crystal & space group & theory & remark & result \\
\hline
Sr3CoO4 & C2/c & r2SCAN+U & the magnetic order is undecided & total magnetic moment per formula unit 3.00 μB \\
LiN$_3$ & C2/m, #12 & r2SCAN+D4 & - & total magnetic moment 0.00 μB per formula unit \\
In$_2$IrO$_5$ & Pc, #7 & DFT-r2SCAN & - & net magnetic moment 0.07 μB/formula unit \\
Mg$_3$Ru$_2$Ag & P4/mmm, #123 & DFT-PBEsol & another spin order may be lower & net magnetic moment 1.35 μB per formula unit \\
SbTeSe$_3$ & P2$_1$/m, #11 & r2SCAN+rVV10 & - & total magnetic moment 0.00 μB per formula unit \\
TiPt$_2$SeTe$_5$ & P3m1, #156 & PBE+D3(BJ) & - & magnetic moment 0.43 μB/formula unit \\
cubic perovskite RbPbCl$_3$ & Pm$\bar{3}$m, #221 & r2SCAN+rVV10 & - & total magnetization per formula unit 0.00 μB \\
La$_3$Mg & Pm$\bar{3}$m, #221 & DFT-r2SCAN & - & total magnetic moment per formula unit 0.00 μB \\
Co5NiGe3Si3 & Imm2 & WC & another spin order may be lower & magnetic moment 2.17 μB per formula unit \\
α-MnAs & P63/mmc & rVV10 & - & magnetic moment per formula unit 2.74 μB \\
LuYCl$_3$ & C2/m, #12 & HSEsol & - & total magnetic moment 0.00 μB/formula unit \\
Cr2InAs3 & P3 & r2SCAN+rVV10 & the magnetic order is undecided & magnetic moment 2.19 μB/formula unit \\